Calculated properties

VNbC2 [P-6] | PET-OMat-S (machine-learned potential) | volume of the unit cell 133.4 Å³ | number of atoms in the cell 12
Cd3Hg2Se2Te3 [Cm] | PBEsol | volume of the conventional unit cell 639.5 Å³ | number of atoms in the cell 20 | volume per atom 31.98 Å³
Mg2GeO4 [Fd-3m] | LDA | volume of the unit cell 552.8 Å³ | number of formula units Z 8 | volume per atom 9.871 Å³
MgSn7Nb8O28 [C2] | HSE06 | unit cell volume 1361 Å³ | number of atoms in the cell 88
CdFe<sub>4</sub>Mn<sub>2</sub>Ge [R-3m] | PBE | unit cell volume (hexagonal axes) 304.6 Å³ | number of formula units Z 3
1T-titanium diselenide [P-3m1] | LDA | volume of the unit cell 59.47 Å³ | number of formula units Z 1
Fe3CoAs [R3m] | r²SCAN | unit-cell volume (hexagonal axes) 178.5 Å³ | number of atoms in the cell 15
FeCoS<sub>2</sub> [R3m] | r²SCAN | volume of the conventional unit cell (hexagonal axes, 12 atoms) 219.2 Å³ | volume per atom 18.27 Å³
WNbSrO<sub>6</sub> [P-1] | r²SCAN | unit cell volume 468.0 Å³ | number of formula units Z 4 | volume per atom 13.00 Å³
La8YCu7O24 [Pm-3m] | r2SCAN+U | volume of the unit cell 474.8 Å³ | number of formula units Z 1 | volume per atom 11.87 Å³
Al<sub>2</sub>Ga<sub>3</sub>P<sub>2</sub>Sb<sub>3</sub> [Cm] | r²SCAN | unit cell volume 503.6 Å³ | number of formula units Z 2
AlZr<sub>2</sub>SiGe [Imm2] | r²SCAN | unit-cell volume 176.6 Å³ | number of formula units Z 2 | volume per atom 17.66 Å³
ZnTiNSb [P3m1] | PBE | unit cell volume (4 atoms) 71.04 Å³
TaSnTiSe<sub>6</sub> [P3m1] | r2SCAN+D3(BJ) | volume of the conventional unit cell (9 atoms) 210.6 Å³
BePd<sub>6</sub>Sb<sub>2</sub> [P-62m] | r²SCAN | unit-cell volume 141.4 Å³ | number of formula units Z 1
Sc2TiInO6 [R3] | PET-OMat-S (machine-learned potential) | unit-cell volume (hexagonal axes, Z = 3) 360.6 Å³
Cu<sub>3</sub>Mo [Pm-3n] | PBEsol | unit cell volume 105.1 Å³ | number of atoms in the cell 8
niobium arsenide [R3m] | LDA | cell volume (hexagonal axes) 204.8 Å³ | number of formula units Z 6
chalcopyrite lithium gallium telluride [I-42d] | rSCAN | conventional cell volume 481.4 Å³ | number of atoms in the cell 16
Zn<sub>3</sub>Cd<sub>4</sub>S<sub>6</sub>Se [R3m] | Stillinger-Weber (force field) | unit cell volume (hexagonal axes) 962.1 Å³ | number of formula units Z 3
InAl3N3As [Pm] | r²SCAN | unit cell volume (Z = 1) 112.5 Å³
TiInCoS<sub>3</sub> [P2<sub>1</sub>/m] | r2SCAN+rVV10 | unit cell volume (Z = 2) 237.2 Å³
AlMgSr [Pnma] | r²SCAN | conventional cell volume (Z = 4) 346.3 Å³ | volume per atom 28.86 Å³
GaZr6N4 [Cmcm] | r²SCAN | unit-cell volume (44 atoms) 630.1 Å³